SrAu2ZnIn intermetallic (I-4m2) by r2SCAN meta-GGA => heat of formation -0.6 eV per atom
Hf0.633Zr0.367S3 (P21/m), random alloy by r2SCAN+rVV10 => heat of formation -1.4 eV per atom
TlSi3BO8 (P-1) by r2SCAN meta-GGA => heat of formation -2.7 eV per atom
bismuth arsenide BiAs2 (C2/m) by r2SCAN+rVV10 => heat of formation 0.0 eV per atom
europium aluminum hydride Eu2AlH7 (C2/c) by r2SCAN meta-GGA => heat of formation -0.5 eV per atom
silver titanium fluoride Ag2TiF6 (P-31m) by r2SCAN meta-GGA => heat of formation -2.6 eV per atom
Mn2SbBi (R-3m) by rSCAN (remark: doubtful: it includes the strain energy of another functional's geometry) => heat of formation -0.1 eV per atom
Hf4Ni4AlGaSb2 (I-4) by SCAN (remark: doubtful: it includes the strain energy of another functional's geometry) => heat of formation -0.8 eV per atom
CoBe6 intermetallic (R-3) by DFT-LDA => heat of formation -0.1 eV per atom
CaMn2Ga9 intermetallic (P6/mmm) by r2SCAN meta-GGA => heat of formation -0.2 eV per atom
uranium plutonium oxide U2Pu3O10 (C2/m) by r2SCAN+U => heat of formation -3.6 eV per atom
BaAu2Ga3 (C2/m) by r2SCAN meta-GGA => heat of formation -0.5 eV per atom
silver copper gallium selenide AgCuGa2Se4 (I-42m) by BEEF-vdW => heat of formation -0.4 eV per atom
Ga2SiO (I-42d) by r2SCAN meta-GGA => heat of formation -0.6 eV per atom
MgCoRhSn intermetallic (F-43m) by r2SCAN meta-GGA => heat of formation -0.3 eV per atom
indium tin selenide In4SnSe8 (R3m) by r2SCAN+rVV10 => heat of formation -0.6 eV per atom